Calculated properties

SevenNet-0 (machine-learned potential) gives orthorhombic ordered Si0.5Sn0.5 in Fmmm, #69 a ΔH_f of 0.22 eV per atom.

r²SCAN-L predicts that monoclinic ordered Hf0.25Zr0.25Ti0.5Te2 in P2/m, #10 (superlattice with 2/2 periodicity) (remark: doubtful: it includes the strain energy of another functional's geometry) has a ΔH_f of -0.87 eV per atom.

DFT-r2SCAN gives orthorhombic Sr3Mo2N6 in Imm2, #44 a ΔH_f of -0.97 eV per atom.

DFT-HSE06 gives trigonal LiYbAg2SbP in P3m1, #156 (superlattice with 1/1 periodicity) a ΔH_f of -0.53 eV per atom.

vdW-DF3-opt2 gives tetragonal Nb5Se2 in I4/mmm, #139 a ΔH_f of -0.45 eV per atom.

r²SCAN+rVV10 gives CsPdH in Cmcm a ΔH_f of -0.28 eV per atom.

r²SCAN+U predicts that orthorhombic NiCoFeO4 in Imma, #74 has a ΔH_f of -1.40 eV per atom.

r²SCAN+rVV10 predicts that cubic MgScPtAu in F-43m, #216 has a ΔH_f of -0.95 eV per atom.

r²SCAN+rVV10 gives monoclinic Sr2Sn(OH)8 in P21/c, #14 a ΔH_f of -1.71 eV per atom.

DFT-r2SCAN predicts that rhombohedral Y2Hf2N3F2 in R-3m, #166 has a ΔH_f of -2.51 eV per atom.

vdW-DF-C09 predicts that cubic ZrCu2Zn in Fm-3m, #225 has a ΔH_f of -0.27 eV per atom.

DFT-r2SCAN gives tetragonal LaNi2Sn2 in P4/nmm, #129 a ΔH_f of -0.57 eV per atom.

DFT-r2SCAN predicts that tetragonal Pt2CuAl in P4/mmm, #123 has a ΔH_f of -0.75 eV per atom.

DFT-PBEsol predicts that orthorhombic Sr3AgIn in Cmcm, #63 has a ΔH_f of -0.27 eV per atom.

DFT-r2SCAN predicts that Pd6PtGe in Cmmm has a ΔH_f of -0.19 eV per atom.

rev-vdW-DF2 predicts that o-Fe7C3 in Pnma, #62 has a ΔH_f of 0.00 eV per atom.